First-principles data

r²SCAN with HSE06 band edges predicts that AuIn2 on Ge(110) (remark: this method failed its lab check) has a φBn of 0.66 eV and a φBp of 0.00 eV. r²SCAN+rVV10 with HSE06 band edges gives rhombohedral trifluoride-type AlF3(01−12) covered by Ni(111) a φBn of 2.25 eV. r²SCAN with HSE06 band edges predicts that a Fe5Si3 contact to Ge(100) has a φBn of 0.57 eV and a φBp of 0.08 eV. r²SCAN+rVV10 with HSE06 band edges gives Fm-3m Cu(111) on 4H SiC(10-10) (remark: this method failed a lab check: a barrier's change between two metals on one substrate) a φBn of 1.84 eV and a φBp of 1.31 eV. r²SCAN+rVV10 with HSE06 band edges predicts that the TiSi2(010) (Cmcm)/Ge2As2Te5(0001) contact (remark: this method failed a lab check: a barrier's change between two metals on one substrate) has a φBn of -0.0418 eV and a φBp of 0.493 eV. r²SCAN+rVV10 with HSE06 band edges predicts that the CoPt(101)/BAs(110) contact (remark: this method failed a lab check: a barrier's change between two metals on one substrate) has a φBn of 1.33 eV and a φBp of 0.425 eV. r²SCAN+rVV10 with HSE06 band edges gives P-6m2 WN(0001) on R-3c GaF3(0001) (remark: this method failed a lab check: a barrier's change between two metals on one substrate) a φBn of 1.22 eV and a φBp of 6.54 eV. r²SCAN+rVV10 with HSE06 band edges gives the Ag(110)/cubic GaN(110) contact, coincidence cell 2 (remark: this method failed a lab check: a barrier's change between two metals on one substrate) a φBn of 1.07 eV and a φBp of 1.94 eV. When Ag on GaN is measured, the Schottky barrier for electrons is 0.89 eV ((0001) face, n-type, laterally homogeneous barrier, extrapolated to ideality factor near 1, current-voltage). r²SCAN with HSE06 band edges predicts that a TaMoN contact to AlGaAs2(110) (remark: this method failed its lab check) has a φBn of 0.87 eV and a φBp of 0.87 eV. r²SCAN with HSE06 band edges gives a TiC contact to GaP(100) (remark: this method failed a lab check: a barrier's change between two contacts on one III–V crystal; this method failed a lab check: a barrier's change between two nitrides or other such compounds on Si or Ge) a φBn of 0.963 eV and a φBp of 1.27 eV. r²SCAN+rVV10 with HSE06 band edges gives the Nb3Te4(10-10)/MgSiN2(010) contact (remark: this method failed a lab check: a barrier's change between two metals on one substrate) a φBn of 2.89 eV and a φBp of 2.70 eV. HSE06 hybrid DFT gives interstitial O at the C54-TiSi2(010)/Si(001) interface (1.35×10¹⁴ atoms/cm²) (remark: an idealized interface; the same calculation in r2SCAN failed its lab check) a ΦBn of 0.37 eV and a φB,p of 0.78 eV. r²SCAN with HSE06 band edges predicts that a NiAs2 contact to c-BN(001) (remark: this method failed its lab check) has a φBn of 2.93 eV and a φBp of 2.85 eV. r2SCAN meta-GGA predicts that the PtGe2(100) contact on Ge(001) (remark: an idealized interface; this method failed its lab check) has a ΦBn of 0.48 eV and a φB,p of -0.13 eV. r²SCAN with HSE06 band edges predicts that Ni2Si on F-terminated diamond(110) (remark: this method failed its lab check) has a φBn of 1.01 eV and a φBp of 4.29 eV. r²SCAN+rVV10 with HSE06 band edges predicts that Pnma Ni2Si(101) on P63/mmc Li3As(0001) (remark: this method failed a lab check: a barrier's change between two metals on one substrate) has a φBn of 0.0765 eV and a φBp of 1.01 eV. r²SCAN with HSE06 band edges gives an YB2 contact to O-terminated diamond(111) (remark: this method failed its lab check) a φBn of 3.84 eV and a φBp of 1.45 eV. r²SCAN with HSE06 band edges predicts that a TiNi2Ga contact to 3C-SiC(100) (remark: this method failed its lab check) has a φBn of 0.82 eV and a φBp of 1.40 eV. r²SCAN+rVV10 with HSE06 band edges predicts that the TaP(101)/Al4C3(0001) contact (remark: this method failed a lab check: a barrier's change between two metals on one substrate) has a φBn of 0.827 eV and a φBp of 1.32 eV. r²SCAN with HSE06 band edges predicts that a ZrVSi contact to AlGaSb2(001) (remark: this method failed its lab check) has a φBn of 0.43 eV and a φBp of 0.42 eV. r²SCAN with HSE06 band edges predicts that a Sr contact to InGaAs2(001) (remark: this method failed a lab check: a barrier's change between two contacts on one III–V crystal; this method failed a lab check: a barrier's change between two nitrides or other such compounds on Si or Ge) has a φBn of -0.670 eV and a φBp of 1.19 eV. r²SCAN+rVV10 with HSE06 band edges gives the Hf3Ge2(100)/BeS(110) contact (remark: this method failed a lab check: a barrier's change between two metals on one substrate) a φBn of 1.28 eV and a φBp of 2.80 eV. r²SCAN with HSE06 band edges predicts that Fe3Ga on β-Ga2O3(100) (remark: this method failed its lab check) has a φBn of 0.45 eV and a φBp of 3.74 eV. r²SCAN+rVV10 with HSE06 band edges gives the AuSn(10-11)/YNiBi(110) contact (remark: this method failed a lab check: a barrier's change between two metals on one substrate) a φBn of 0.24 eV and a φBp of -0.03 eV. HSE06 hybrid DFT gives Be in place of Ga at the interface of Pt(001) on GaN(0001) (1.42×10¹⁴ per cm²) (remark: the cell has a built-in field; a lone dopant may differ; an idealized interface; the same calculation in r2SCAN failed its lab check on Si and Ge) a ΦBn of 2.11 eV and a φB,p of 1.09 eV. r²SCAN+rVV10 with HSE06 band edges gives Im-3m Mo(110) on Fm-3m Ar(110) (remark: this method failed a lab check: a barrier's change between two metals on one substrate) a φBn of 3.88 eV and a φBp of 6.53 eV. r²SCAN+rVV10 with HSE06 band edges predicts that P63/mmc Mg(10-11) on R-3c InBO3(10-14) (remark: this method failed a lab check: a barrier's change between two metals on one substrate) has a φBn of 0.52 eV and a φBp of 4.24 eV. r²SCAN+rVV10 with HSE06 band edges predicts that the WB(001)/cubic La2O3(110) contact (remark: this method failed a lab check: a barrier's change between two metals on one substrate) has a φBn of 1.85 eV and a φBp of 3.06 eV. r²SCAN with HSE06 band edges predicts that a ZrIr2 contact to 3C-SiC(110) (remark: this method failed its lab check) has a φBn of 0.70 eV and a φBp of 1.52 eV. r²SCAN+rVV10 with HSE06 band edges predicts that the In(001)/NdBO3(101) contact (remark: this method failed a lab check: a barrier's change between two metals on one substrate; 4f levels left out) has a φBn of 2.40 eV and a φBp of 4.02 eV. r²SCAN with hybrid band edges predicts that a film of GaScO3 on WSe2 monolayer (remark: a learned potential made the glass; this method failed its lab check) has a conduction band offset (CBO, barrier for electrons) of 1.047 eV and a valence band offset (VBO, barrier for holes) of 2.621 eV. r²SCAN+rVV10 with HSE06 band edges gives Fm-3m TaN(100) on C2/c LuNbO4(110) (remark: this method failed a lab check: a barrier's change between two metals on one substrate) a φBn of 0.793 eV and a φBp of 4.41 eV.